| compound | space group | functional | result |
|---|---|---|---|
| BiAlTeO6 | P312 | hybrid DFT (HSE06) | unit-cell volume (9 atoms) 111.6 Å³; volume per atom 12.40 Å³ |
| cubic ordered BeTe0.25S0.75 | P-43m, no. 215 | PET-OMAD-S (machine-learned potential) | cell volume (8 atoms) 128.3 Å³ |
| orthorhombic Al5Pt2Nb | Fmmm, no. 69 | MS0 | unit cell volume (Z = 4) 486.4 Å³ |
| trigonal CrLiF4 | P3, no. 143 | DFT (r2SCAN) | cell volume V 187.9 Å³; number of atoms in the cell 18 |
| IrCu | P4mm | hybrid DFT (HSE06) | unit cell volume (Z = 3) 78.56 Å³; volume per atom 13.09 Å³ |
| oP10-FeB4 | - | r2SCAN+rVV10 | volume of the unit cell 70.80 Å³; number of formula units Z 2; volume per atom 7.080 Å³ |
| Nb2O5 | Pmmn | SevenNet-l3i5 (machine-learned potential) | cell volume V 205.8 Å³; number of formula units Z 2 |
| FeTa2O6 | P42/mnm | DFT (r2SCAN) | volume of the unit cell (18 atoms) 207.9 Å³ |
| Mo | - | PET-MAD-S 1.6 (machine-learned potential) | cell volume V 31.62 Å³; number of atoms in the cell 2; volume per atom 15.81 Å³ |
| monoclinic InAg3P2O8 | C2/m, no. 12 | MACE-MPA-0 (machine-learned potential) | volume of the unit cell (28 atoms) 376.6 Å³ |
| BaCu5S4 | Cm | DFT (r2SCAN) | cell volume 379.0 Å³; number of atoms in the cell 20; volume per atom 18.95 Å³ |
| hexagonal AuBa3H5 | P-6m2, no. 187 | DFT (r2SCAN) | unit-cell volume (Z = 1) 182.1 Å³ |
| CrMn2Fe | Fm-3m | MEAM (force field) | cell volume (16 atoms) 193.9 Å³; volume per atom 12.12 Å³ |
| tetragonal Ga2CuSe4 | P-42m, no. 111 | DFT (r2SCAN) | volume of the conventional unit cell 163.7 Å³; number of atoms in the cell 7 |
| tetragonal ZnSr2O2Cl2 | I4/mmm, no. 139 | DFT (r2SCAN) | conventional cell volume (Z = 2) 252.6 Å³ |
| face-centered cubic Ti | - | SevenNet-l3i5 (machine-learned potential) | unit-cell volume (4 atoms) 69.32 Å³; volume per atom 17.33 Å³ |